Compound & Space group & Method & Result \\
\hline
orthorhombic Ni$_{2}$O$_{5}$P & Pnma & r2SCAN+U & occupation n_3d per Ni atom 8.1; normalized first moment of the occupied Ni 3d projected density of states about E$_{F}$ -3.29 eV; occupation n_3p per P atom 1.0; normalized first moment of the occupied P 3p projected density of states about E$_{F}$ -5.97 eV; occupation n_2p per O atom 5.1; normalized first moment of the occupied O 2p projected density of states about E$_{F}$ -3.76 eV \\
orthorhombic Zn$_{2}$Au$_{4}$Sc$_{3}$ & Amm2 & r2SCAN & occupation n_3d per Sc atom 1.9; normalized first moment of the occupied Sc 3d projected density of states about E$_{F}$ -2.25 eV; occupation n_5d per Au atom 9.6; normalized first moment of the occupied Au 5d projected density of states about E$_{F}$ -5.16 eV; occupation n_3d per Zn atom 10; normalized first moment of the occupied Zn 3d projected density of states about E$_{F}$ -7.37 eV \\
cubic U$_{3}$PaTl$_{4}$S$_{12}$ & Im$\bar{3}$m & r2SCAN+rVV10 & occupation n_6d per U atom 2.7; occupation n_5f per U atom 2.9; U 5f-band center vs. VBM (occupied states) -1.06 eV; occupation n_3p per S atom 4.4; S 3p-band center vs. VBM (occupied states) -2.05 eV \\
CaCu5 & R32 & r2SCAN & occupation n_3d per Cu atom 9.8; normalized first moment of the occupied Cu 3d projected density of states about E$_{F}$ -2.95 eV \\
AuPaI6 & P-1 & r2SCAN+rVV10 & occupation n_5d per Au atom 9.7; Au 5d-band center vs. VBM (occupied states) -2.72 eV; occupation n_6d per Pa atom 2.8; occupation n_5f per Pa atom 1.7; Pa 5f-band center vs. VBM (occupied states) -1.17 eV; occupation n_5p per I atom 5.1 \\
Nb2CrCo3 & R-3m & r2SCAN & occupation n_4d per Nb atom 4.3; normalized first moment of the occupied Nb 4d projected density of states about E$_{F}$ -2.42 eV; occupation n_3d per Cr atom 5.2; normalized first moment of the occupied Cr 3d projected density of states about E$_{F}$ -2.13 eV; occupation n_3d per Co atom 7.7; normalized first moment of the occupied Co 3d projected density of states about E$_{F}$ -2.56 eV \\
tetragonal Co$_{2}$SrGe$_{2}$ & I4/mmm & r2SCAN & occupation n_3d per Co atom 7.9; normalized first moment of the occupied Co 3d projected density of states about E$_{F}$ -2.11 eV; occupation n_4s per Ge atom 1.6; normalized first moment of the occupied Ge 4s projected density of states about E$_{F}$ -8.88 eV; occupation n_4p per Ge atom 3.3; normalized first moment of the occupied Ge 4p projected density of states about E$_{F}$ -2.98 eV \\
tetragonal PdNi$_{3}$Y$_{2}$Si$_{4}$ & P$\bar{4}$m2 & r2SCAN & occupation n_4d per Y atom 2.3; normalized first moment of the occupied Y 4d projected density of states about E$_{F}$ -2.88 eV; occupation n_3d per Ni atom 8.9; normalized first moment of the occupied Ni 3d projected density of states about E$_{F}$ -2.44 eV; occupation n_4d per Pd atom 9.2; normalized first moment of the occupied Pd 4d projected density of states about E$_{F}$ -4.29 eV \\
tetragonal NiCoTa$_{4}$ & I422 & r2SCAN & occupation n_5d per Ta atom 4.0; normalized first moment of the occupied Ta 5d projected density of states about E$_{F}$ -2.26 eV; occupation n_3d per Co atom 7.8; normalized first moment of the occupied Co 3d projected density of states about E$_{F}$ -2.22 eV; occupation n_3d per Ni atom 8.7; normalized first moment of the occupied Ni 3d projected density of states about E$_{F}$ -2.89 eV \\
tetragonal GaIr$_{4}$Zr$_{2}$Si$_{3}$ & P$\bar{4}$m2 & r2SCAN & occupation n_4p per Ga atom 2.3; normalized first moment of the occupied Ga 4p projected density of states about E$_{F}$ -4.29 eV; occupation n_3p per Si atom 2.8; normalized first moment of the occupied Si 3p projected density of states about E$_{F}$ -4.60 eV \\
C8H4Cl12CuN6 & P-1 & r2SCAN+rVV10 & occupation n_3d per Cu atom 9.3; Cu 3d-band center vs. VBM (occupied states) -2.71 eV; occupation n_2p per C atom 1.9; C 2p-band center vs. VBM (occupied states) -6.84 eV; occupation n_2p per N atom 3.8; N 2p-band center vs. VBM (occupied states) -4.78 eV \\
orthorhombic AlCu & Pnma & r2SCAN & occupation n_3d per Cu atom 9.7; normalized first moment of the occupied Cu 3d projected density of states about E$_{F}$ -4.24 eV; occupation n_3p per Al atom 2.5; normalized first moment of the occupied Al 3p projected density of states about E$_{F}$ -4.44 eV \\